Calculated properties

Within r2SCAN, AuAs2 in C2/c is found to have a unit-cell volume (12 atoms) of 262.2 Å³ and a volume per atom of 21.85 Å³.
TiV5 in P2/m was studied in PET-OMAD-S (machine-learned potential), where its volume of the conventional unit cell equals 80.84 Å³, its number of formula units Z equals 1 and its volume per atom equals 13.47 Å³.
Ag₂CdMgCs₂S₄ in C222 was studied in PBEsol, where its volume of the conventional unit cell equals 537.7 Å³ and its number of formula units Z equals 2.
Co2NiPt2 in R3m was studied in PBEsol, where its cell volume V (hexagonal axes, 15 atoms) equals 188.8 Å³.
Within PET-OMat-S+D3(BJ) (machine-learned potential), InSb is found to have a unit cell volume (Z = 4) of 281.5 Å³.
ZnAg₂GeS₂Te₂ in Fmm2 was studied in HISS, where its volume of the conventional unit cell (32 atoms) equals 823.8 Å³.
Within AM05, Li₂CS₃ in P6₃/mcm is found to have a conventional cell volume of 193.6 Å³ and a number of atoms in the cell of 12.
Mg₃Al₃InSc₂O₁₂ in Cm was studied in PBEsol, where its conventional cell volume (42 atoms) equals 458.8 Å³ and its volume per atom equals 10.92 Å³.
UNBr in P4/nmm was studied in PBEsol, where its cell volume equals 122.7 Å³ and its number of formula units Z equals 2.
Within SevenNet-l3i5 (machine-learned potential), YInGa2O6 in R3 is found to have a unit cell volume (hexagonal axes) of 359.4 Å³, a number of atoms in the cell of 30 and a volume per atom of 11.98 Å³.
Within HSE06, AgS in C2/m (remark: doubtful: it relaxed to a cell whose proportions differ from the given one's by over 8%) is found to have a volume of the conventional unit cell of 168.6 Å³ and a number of atoms in the cell of 8.
HfSnO4 in P2/c was studied in HSE06, where its volume of the unit cell (12 atoms) equals 144.7 Å³.
Within PBE+U, PbMn₂NaF₉ in C2/c is found to have a cell volume V of 737.4 Å³ and a number of formula units Z of 4.
Within r2SCAN, Ba2SO in Pmma is found to have a volume of the unit cell (Z = 2) of 209.1 Å³.
K2Y2S3O in Pm was studied in PBEsol, where its cell volume equals 186.5 Å³ and its number of formula units Z equals 1.
In₂Cu₂MgS₅ in Cc was studied in PET-OMat-S (machine-learned potential), where its cell volume (40 atoms) equals 880.0 Å³ and its volume per atom equals 22.00 Å³.
PdIrTi₆ in Pm3̄ was studied in PBEsol, where its cell volume equals 122.9 Å³ and its number of atoms in the cell equals 8.
Within rigid-ion Morse (force field), Zn₂BaO₃ in Immm (remark: doubtful: it relaxed to a cell whose proportions differ from the given one's by over 8%) is found to have a unit cell volume (12 atoms) of 154.6 Å³.
AgSbP₂S₆ in P1̄ was studied in r2SCAN+rVV10, where its unit cell volume (20 atoms) equals 444.4 Å³.
Within HSE06, Au₂RbPSe₄ in I222 is found to have a volume of the conventional unit cell of 494.7 Å³, a number of formula units Z of 2 and a volume per atom of 30.92 Å³.
Within r2SCAN, Al₃PdMg₂La₄ in Immm is found to have a unit cell volume (Z = 4) of 1106 Å³.
Ta2W2Ru in P-1 was studied in PET-OMat-S (machine-learned potential), where its unit cell volume (5 atoms) equals 82.32 Å³ and its volume per atom equals 16.46 Å³.
Within PET-OMat-S (machine-learned potential), HfMoN2 in P3m1 is found to have a cell volume (Z = 3) of 132.9 Å³.
SnHgSr in P6₃mc was studied in PET-MAD-S 1.6 (machine-learned potential), where its unit cell volume (Z = 2) equals 175.5 Å³.